Zn2GaO2N (space group Cmc21), Ni_Zn; HSE06 (remark: further charges may be stable); (+1/0) level relative to the valence band maximum 0.69 eV; donor ionization energy (+1/0) 1.95 eV
sinoite (Si2N2O), V_N; HSE06 (remark: v_N can rearrange into a lower defect); (-1/-2) level relative to the valence band maximum 6.16 eV; (-1/-2) level's depth below the conduction band minimum 0.45 eV
Ag2MgSiSe3S (space group Cm), Mg vacancy; r²SCAN with HSE06 band edges (remark: further charges may be stable); (0/-2) level relative to the valence band maximum 0.46 eV; (0/-2) level's depth below the conduction band minimum 1.45 eV
LiNbO2 (space group P63/mmc), Cl_O; HSE06; (+1/0) level relative to the valence band maximum 1.67 eV; donor ionization energy (+1/0) 0.73 eV; acceptor ionization energy (0/-1) 2.14 eV
AgIn3P2Se2 (space group P-4m2), Se_P; HSE06; (+1/0) level relative to the valence band maximum 0.93 eV; donor ionization energy (+1/0) 0.01 eV
Zn2BeO3 (space group Imm2), V_O, Wyckoff site 2b, x = 0, y = 0.5, z = 0.3; DD-RSH-CAM (remark: further charges may be stable); (+2/+1) level relative to the valence band maximum 3.28 eV; (+2/+1) level's depth below the conduction band minimum 1.88 eV; (+1/0) level relative to the valence band maximum 3.47 eV; donor ionization energy (+1/0) 1.69 eV
stannite Cu2CdSnTe4, Cu_Cd; r²SCAN+rVV10 with HSE06 band edges; acceptor ionization energy (0/-1) 0.04 eV; (0/-1) level's depth below the conduction band minimum 0.67 eV
BaTi5O11 (space group P21/c), O_i; r²SCAN with HSE06 band edges (remark: further charges may be stable); (+4/+3) level relative to the valence band maximum 0.84 eV; (+4/+3) level's depth below the conduction band minimum 3.45 eV; (+3/0) level relative to the valence band maximum 1.32 eV; (+3/0) level's depth below the conduction band minimum 2.97 eV; (0/-2) level relative to the valence band maximum 2.63 eV; (0/-2) level's depth below the conduction band minimum 1.65 eV